{"formula": "rhombohedral potassium metaniobate", "sg": "R3m", "xc": "DFT-r2SCAN", "magnetic moment [μB/formula unit]": 0.00}
{"formula": "monoclinic KNiO2", "sg": "C2/m", "xc": "r2SCAN+rVV10", "remark": "the magnetic order is undecided", "magnetic moment [μB/formula unit]": 1.0}
{"formula": "orthorhombic ScPtGe", "sg": "Pnma", "xc": "DFT-r2SCAN", "magnetic moment [μB/formula unit]": 0.00}
{"formula": "orthorhombic TiRe4Si", "sg": "Cmmm", "xc": "DFT-r2SCAN", "magnetic moment [μB/formula unit]": 0.00}
{"formula": "orthorhombic TlAg3O3", "sg": "Pbcm", "xc": "DFT-r2SCAN", "magnetic moment [μB/formula unit]": 0.00}
{"formula": "orthorhombic Ba4Mn2TaSbO11F", "sg": "Cmc2_1", "xc": "DFT-r2SCAN", "magnetic moment [μB/formula unit]": 0.00}
{"formula": "monoclinic H4MnO2F2", "sg": "C2/m", "xc": "PBEsol+SOC", "remark": "other calculations of this phase find no net moment", "magnetic moment [μB/formula unit]": 5.00}
{"formula": "orthorhombic Mg2MnGe2", "sg": "Cmcm", "xc": "DFT-r2SCAN", "magnetic moment [μB/formula unit]": 0.00}